First-principles data

SevenNet-0 (machine-learned potential) gives MgZrRuRh (F-43m, No. 216) a GH of 39.70 GPa, a VRH Young's modulus of 109.9 GPa, a C11 of 204.2 GPa, a C12 of 134.6 GPa, a C44 of 43.31 GPa and a Hill-averaged Poisson ratio of 0.384.
SevenNet-l3i5 (machine-learned potential) predicts that Rh2CoNi (C2/m, No. 12) has a GH of 72.47 GPa, a VRH Young's modulus of 189.9 GPa, a Hill-averaged Poisson ratio of 0.310, a longitudinal wave speed cL in a polycrystal of 5.026 km s⁻¹, a polycrystalline transverse sound velocity of 2.635 km s⁻¹ and a Debye characteristic temperature from elastic data of 374.5 K.
MACE-MPA-0 (machine-learned potential) predicts that Nb4Co4InGa (P4/m) (1 + 1 superlattice) has a GH of 62.14 GPa, a VRH Young's modulus of 167.8 GPa, a maximum phonon frequency at Γ (simulation cell) of 272.1 1/cm, a Hill-averaged Poisson ratio of 0.350, a longitudinal wave speed cL in a polycrystal of 5.545 km s⁻¹ and a polycrystalline transverse sound velocity of 2.661 km s⁻¹.
SevenNet-0 (machine-learned potential) predicts that NbPtAg3Pd (C2/m) has a GH of 33.60 GPa, a VRH Young's modulus of 93.55 GPa, a maximum phonon frequency at Γ (simulation cell) of 194.8 1/cm, an energy difference ΔE with respect to the Pm ordered configuration of 4.583 meV per atom, a Hill-averaged Poisson ratio of 0.392 and a longitudinal wave speed cL in a polycrystal of 4.007 km s⁻¹.
GGA-PBEsol gives NaAlS2 (R3m, No. 160) a GH of 34.44 GPa, a VRH Young's modulus of 87.40 GPa, a C11 of 137.2 GPa, a C12 of 43.79 GPa and a C13 of 22.01 GPa.
PET-MAD-S 1.6 (machine-learned potential) gives Sn2PbSiO8 (Imm2, No. 44) a GH of 84.08 GPa, a VRH Young's modulus of 221.0 GPa, a Hill-averaged Poisson ratio of 0.314, a longitudinal wave speed cL in a polycrystal of 6.539 km s⁻¹, a polycrystalline transverse sound velocity of 3.404 km s⁻¹ and a Debye characteristic temperature from elastic data of 503.1 K.
PET-OMat-S (machine-learned potential) gives WTiCrC3 (P-6m2, No. 187) (P-6m2 chemical order, 14% hetero-pairs) a GH of 189.7 GPa, a VRH Young's modulus of 467.4 GPa, a maximum phonon frequency at Γ (simulation cell) of 747.6 1/cm, an energy difference ΔE with respect to the P3m1 ordered configuration of 0.876 meV per atom, a Hill-averaged Poisson ratio of 0.232 and a longitudinal wave speed cL in a polycrystal of 7.755 km s⁻¹.
PET-MAD-S 1.6 (machine-learned potential) predicts that Mg4Sn3GeAs8 (P1, No. 1) has a GH of 23.30 GPa, a VRH Young's modulus of 60.92 GPa, a Hill-averaged Poisson ratio of 0.307, a longitudinal wave speed cL in a polycrystal of 4.408 km s⁻¹, a polycrystalline transverse sound velocity of 2.324 km s⁻¹ and a Debye characteristic temperature from elastic data of 257.6 K.